Computed values

[r2SCAN meta-GGA] IrMo3B3 [Cmcm]: ⟨ε2^inter⟩ (800–2500 nm) = 60
[r2SCAN meta-GGA] CuCrSrAs2 [I-4m2]: ⟨ε2^inter⟩ (800–2500 nm) = 11
[r2SCAN meta-GGA] IrSrAs2 [R-3m]: ⟨ε2^inter⟩ (800–2500 nm) = 16
[r2SCAN meta-GGA] MgCuGa5 [P4/mmm]: ⟨ε2^inter⟩ (800–2500 nm) = 62
[r2SCAN meta-GGA] VGe2 [I4/mmm]: ⟨ε2^inter⟩ (800–2500 nm) = 25
[r2SCAN meta-GGA] Al4Ir3Rh [I4/mmm]: ⟨ε2^inter⟩ (800–2500 nm) = 25
[r2SCAN meta-GGA] V6Si5 [Ibam]: ⟨ε2^inter⟩ (800–2500 nm) = 38
[r2SCAN+rVV10] Bi7Sb3 [R3m]: ⟨ε2^inter⟩ (800–2500 nm) = 67
[r2SCAN meta-GGA] TiRh5P [P4/mmm]: ⟨ε2^inter⟩ (800–2500 nm) = 40
[r2SCAN meta-GGA] Ag2MgSb [P4/mmm]: ⟨ε2^inter⟩ (800–2500 nm) = 8.8
[r2SCAN meta-GGA] LaNiGa3 [I-4m2]: ⟨ε2^inter⟩ (800–2500 nm) = 25
[r2SCAN meta-GGA] GaPt5Ti [P4/mmm]: ⟨ε2^inter⟩ (800–2500 nm) = 18